DFT results

crystal  space group  method  total spin moment per formula unit [μB]
hexagonal Sc$_{3}$Co$_{2}$In$_{4}$  P-6, hexagonal  DFT (r2SCAN)  0.66